First-principles data

DFT-r2SCAN predicts that Ba3 Sr1 (space group P-6m2) has a unit cell volume of 254.3 Å³, a number of formula units Z of 1 and a volume per atom of 63.59 Å³.
WC gives Au1 B1 Hg2 Se4 (space group I-4) a unit cell volume of 378.0 Å³ and a number of atoms in the cell of 16.
r2SCAN+D3(BJ)-ATM gives As3 Ga2 In3 P2 (space group Cm) a unit cell volume of 493.8 Å³ and a number of formula units Z of 2.
PET-OMat-S (machine-learned potential) predicts that Mg1 Mo3 (space group Pm-3n) has a unit cell volume of 127.5 Å³, a number of atoms in the cell of 8 and a volume per atom of 15.93 Å³.
DFT-r2SCAN gives N4 Ti1 Zr3 (space group Pm-3m) a unit cell volume (8 atoms) of 92.17 Å³.
DFT-PBEsol gives diplatinum silicide (space group Pnma) a unit cell volume of 173.5 Å³ and a number of formula units Z of 4.
SCAN+rVV10 gives Cd2 O6 Sr1 W1 (space group C2/m) a unit cell volume (Z = 2) of 274.9 Å³.
r2SCAN+U gives Mo16 O48 Sc1 Y15 (space group Cm) a unit cell volume (160 atoms) of 1971 Å³ and a volume per atom of 12.32 Å³.
DFT-r2SCAN gives thallium carbonate (space group C2/m) a unit cell volume of 415.3 Å³, a number of formula units Z of 4 and a volume per atom of 17.30 Å³.
DFT-PBEsol gives Hg2Zn2TeS3 (space group Cm) a unit cell volume of 385.5 Å³ and a number of formula units Z of 2.
DFT (LDA) predicts that CaMg5N4 (space group C2) has a unit cell volume of 255.2 Å³ and a number of atoms in the cell of 20.
DFT-PBEsol predicts that B2 MgAg (space group Pm-3m) has a unit cell volume of 35.42 Å³ and a number of formula units Z of 1.